Simulation summary

We ran SevenNet-l3i5 (machine-learned potential) on LiIr [P-6m2] and found that its unit cell volume (Z = 1) is 27.25 Å³. We ran rMS-RPBEl on HfIn6 [Fm-3m] and found that its unit cell volume (28 atoms) is 703.3 Å³. We ran PET-OMat-S (machine-learned potential) on C40 TaGe2 and found that its unit cell volume is 148.2 Å³, its number of atoms in the cell is 9 and its volume per atom is 16.46 Å³. We ran r2SCAN+rVV10 on KTi3Cl6 [R-3] and found that its unit cell volume (hexagonal axes) is 731.1 Å³ and its number of atoms in the cell is 30. When PbZn2GeO6 [R3] is calculated with r²SCAN, the unit cell volume (hexagonal axes) is 329.4 Å³ and the number of atoms in the cell is 30. When CaLaIr [P3m1] is calculated with GGA-PBEsol, the unit cell volume (Z = 1) is 94.99 Å³. We ran GGA-PBEsol on Ca3AlO [Pm-3m] and found that its unit cell volume is 109.3 Å³ and its number of formula units Z is 1. When Hf2SiGe [Pmmm] is calculated with vdW-DF-cx, the unit cell volume is 71.49 Å³ and the number of formula units Z is 1. When B1 RbCl is calculated with revTPSS, the unit cell volume (8 atoms) is 299.0 Å³. When TaTiSi [P4/mbm] is calculated with GGA-PBEsol, the unit cell volume is 185.1 Å³, the number of formula units Z is 4 and the volume per atom is 15.43 Å³. We ran HSEsol+SOC on Y4CoPtPd [P2/m] and found that its unit cell volume (14 atoms) is 308.1 Å³. We ran SevenNet-0 (machine-learned potential) on RbScO2 [I-42d] and found that its unit cell volume (16 atoms) is 317.8 Å³. We ran r²SCAN on MgPtGe [F-43m] and found that its unit cell volume (12 atoms) is 220.3 Å³. When In2MoSbO8 [Cmmm] is calculated with r2SCAN+U, the unit cell volume is 292.1 Å³ and the number of formula units Z is 2. When Mg2Pb3GeSn2Se8 [C2/m] is calculated with r²SCAN, the unit cell volume is 832.3 Å³ and the number of atoms in the cell is 32. When SbAsTe3 [C2/m] is calculated with r2SCAN+rVV10, the unit cell volume is 629.0 Å³ and the number of atoms in the cell is 20.